Q: What does r2SCAN give for YTi₂Mn₃ (No. 123) (remark: doubtful; another spin order may be lower)?
A: The magnetic moment is 7.05 μB per formula unit.

Task: estimate the PBE result for Lu₂CrGa₈ (No. 123).
Answer: net moment 0.00 μB per formula unit

Task: estimate the PBEsol result for Co₅Li (No. 123) (remark: another spin order may be lower).
Answer: total spin moment 7.81 μB/formula unit

Q: What does r2SCAN give for full-Heusler Co₂MnGa?
A: The total spin moment is 4.38 μB per formula unit.

Task: estimate the r2SCAN+rVV10 result for Fr₆Te₂S (No. 62).
Answer: net moment per formula unit 0.00 μB

Q: What does r2SCAN give for LaCo₃ (No. 12)?
A: The magnetic moment is 4.0 μB per formula unit.

Task: estimate the PBEsol result for IrFeBi₂O₈ (No. 65).
Answer: total magnetic moment 3.30 μB/formula unit

Q: What does r2SCAN+rVV10 give for SrPbSnF₆ (No. 129)?
A: The magnetic moment is 0.00 μB/formula unit.

Task: estimate the r2SCAN+U result for FeScIrO6 (P312) (remark: the magnetic order is undecided).
Answer: net moment 0.00 μB/formula unit

Task: estimate the r2SCAN result for Y₂ZnSe₄ (No. 166).
Answer: magnetic moment per formula unit 0.00 μB

Task: estimate the r2SCAN+U result for NiGaMo₂O₈ (No. 1).
Answer: net moment 0.00 μB/formula unit

Task: estimate the r2SCAN result for SrGe₃Si₄ (No. 166).
Answer: net magnetic moment 0.00 μB per formula unit

Q: What does r2SCAN+U give for CoRh₃O₆ (No. 62)?
A: The total magnetic moment per formula unit is 2.0 μB.

Task: estimate the PBE result for YBaCuFeO₅ (No. 99) (remark: other calculations of this phase find no net moment).
Answer: total magnetic moment 4.52 μB/formula unit

Task: estimate the r2SCAN result for Ti₃SbN (No. 221).
Answer: total magnetic moment 2.94 μB/formula unit

Task: estimate the r2SCAN result for Fe₄Rh₅ (No. 139).
Answer: total magnetic moment 15.15 μB per formula unit

Task: estimate the r2SCAN result for Eu₂Cu(SO₄)₂(TeO₃)₂ (No. 2).
Answer: magnetic moment per formula unit 13.00 μB

Task: estimate the PBEsol result for Hf₂FeSi₂ (No. 12).
Answer: total magnetic moment 0.00 μB/formula unit

Task: estimate the optPBE-vdW result for Rh5Co (P-3m1).
Answer: net magnetic moment 1.97 μB/formula unit

Task: estimate the r2SCAN result for Li2ZnO2 (P-3m1).
Answer: total magnetic moment 0.00 μB per formula unit

Task: estimate the HSEsol result for Gd₂O₃ (gadolinium oxide) (No. 115) (remark: another spin order may be lower).
Answer: magnetic moment 14.0 μB per formula unit

Task: estimate the r2SCAN result for BaSr3Ti2Tc2O12 (P4/mmm).
Answer: net moment per formula unit 0.00 μB

Task: estimate the r2SCAN+rVV10 result for NaInSn₂Se₂S₄ (No. 12).
Answer: magnetic moment 0.00 μB per formula unit

Task: estimate the r2SCAN result for Y2Ti2Cu2O (I4/mmm).
Answer: magnetic moment 0.00 μB/formula unit